First-principles data

Within DFT-r2SCAN, Zr2NbGe6 [#21] is found to have a Re(ε) at 633 nm of 5.9 and an imaginary part of the dielectric constant at a wavelength of 633 nm of 28. Within DFT-r2SCAN, Ca3PtSn3Ge2 [#189] is found to have a Re(ε) at 633 nm of -0.09 and an imaginary part of the dielectric constant at a wavelength of 633 nm of 25. Within DFT-r2SCAN, Hf4ZrIn [C2/m] is found to have a Re(ε) at 633 nm of -2.9 and an imaginary part of the dielectric constant at a wavelength of 633 nm of 20. Within DFT-r2SCAN, NiAuSi2 [#164] is found to have a Re(ε) at 633 nm of -3.6 and an imaginary part of the dielectric constant at a wavelength of 633 nm of 15. SmNi2P2 [#139] was studied in DFT-r2SCAN, where its Re(ε) at 633 nm equals 1.8 and its imaginary part of the dielectric constant at a wavelength of 633 nm equals 15. Sc8Ru2Zn [#44] was studied in DFT-r2SCAN, where its Re(ε) at 633 nm equals 3.0 and its imaginary part of the dielectric constant at a wavelength of 633 nm equals 21. Ti4Mo5 [#12] was studied in DFT-r2SCAN, where its Re(ε) at 633 nm equals -1.2 and its imaginary part of the dielectric constant at a wavelength of 633 nm equals 28. ScRh2B2 [#139] was studied in DFT-r2SCAN, where its Re(ε) at 633 nm equals 2.1 and its imaginary part of the dielectric constant at a wavelength of 633 nm equals 23.